With r2SCAN+rVV10, we obtain for SrInPuBr6 (space group P-31c) a net magnetic moment μ of 0.56 μ_B/atom. Calculations on amorphous Co71Ti15B14 with r²SCAN (remark: a learned potential made the glass; this method failed its lab check) yield a κ_ph at room temperature of 0.91 W/mK. With r²SCAN, we obtain for ordered SrZn₂In₀.₅Ga₁.₅ (space group P4̄m2, #115) an average Sr Bader charge of 1.36 e, an average Zn Bader charge of -0.28 e, an average In Bader charge of -0.17 e and an average Ga Bader charge of -0.47 e. With MACE-MPA-0 (machine-learned potential), we obtain for KMg₄Bi₃ (space group R3̄m, #166) a bulk modulus K of 20 GPa. With HSE06, we obtain for Co₃V(PO₄)₄ (space group Pm, #6) a largest sphere-integrated Co moment magnitude of 3.11 μB, a largest sphere-integrated V moment magnitude of 0.78 μB and a largest sphere-integrated O moment magnitude of 0.17 μB. With r²SCAN, we obtain for CaMo2O7 (space group P21) a percentage change in lattice constant a for a volume change of 1% of 0.24, a percent change in lattice parameter b per 1% change in volume of 0.43 and a % change in c per 1% change in cell volume of 0.38. Calculations on holes in 2H-WS2 (space group P63/mmc) with r2SCAN+SOC (remark: The undoped crystal's own electrons and holes change the coefficient by 10 μV/K or more up to 10¹⁸ per cm³ at 900 K, and the second set's often at heavier doping and lower temperature too. Those values hang on the gap, and on giving electrons and holes the same relaxation time. r2SCAN usually makes a gap too narrow. HSE06 gives these bands a gap of 1.60 eV) yield a Seebeck coefficient at 900 K and a carrier concentration of 1e+18 cm⁻³ of 571 μV/K, a Seebeck coefficient at 900 K and a carrier concentration of 1e+19 cm⁻³ of 395 μV/K, a Seebeck coefficient at 900 K and a carrier concentration of 1e+20 cm⁻³ of 208 μV/K and a Seebeck coefficient at 900 K and a carrier concentration of 1e+21 cm⁻³ of 84 μV/K. With r2SCAN+rVV10, we obtain for Ba₂BiSnS₅ (space group Cmc2₁, #36) a plasma frequency ω_p of 2.31 eV, a root-mean-square Fermi velocity of 5.64 ×10⁵ m/s, an electrical resistivity times electron MFP of 69.4 ×10⁻¹⁶ Ω m², a lowest Drude plasma frequency of 0.20 eV, a ħω_p (max) of 3.96 eV and a ρ_0λ along the best axis of 24.8 ×10⁻¹⁶ Ω m². Calculations on PaTi₆Sn₄ (space group R3̄m, #166) with r²SCAN yield a Pa magnetic moment of -0.88 μB and a Ti magnetic moment of 0.74 μB. Calculations on ordered Ta₁.₅Nb₀.₅WCu (space group Pmm2, #25) with r²SCAN yield a total EPC strength λ of 0.772 and an electron mean free path at room temperature of 3.459 nm. Calculations on cobalt on the magnesium site in wolframite-type MgMoO₄ (space group P2/c, #13) (defect formation energy minimized over growth conditions) with r2SCAN with HSE06 band edges (remark: further charges may be stable) yield a defect formation energy ΔH_D,q (q = +3, E_F = E_V) of -3.49 eV, a defect formation energy ΔH_D,q (q = +2, E_F = E_V) of -2.81 eV and a defect formation energy ΔH_D,q (q = +1, E_F = E_V) of -1.83 eV. With PBEsol, we obtain for MnFe3Ni12 (space group P4/mmm) (+1% uniaxial strain along [110], other dimensions held) a calculated bandgap of 0.00 eV.